First-principles data

## tetragonal TiAgAl2 (100) in I-4m2, 3.9 Å thick
PBEsol+DMFT results
electronic heat capacity coefficient: 24.612 mJ/(mol K²)

## L21 NbCo2Al, under 8 GPa
PBEsol+DMFT results
electronic heat capacity coefficient: 24.332 mJ/(mol K²)

## monoclinic Y2TiMoCSi2 in Cm, ordered, space group Cm, 100% unlike pairs
PBEsol+DMFT results
electronic heat capacity coefficient: 10.675 mJ/(mol K²)

## CoNi8 in I4/mmm
PBEsol+DMFT results
electronic heat capacity coefficient: 222.03 mJ/(mol K²)